DFT results

Calculations on In₃Al₂N₃As₂ [No. 160] (pressurized to 1.5 GPa) with AM05 yield a calculated band gap of 0.00 eV.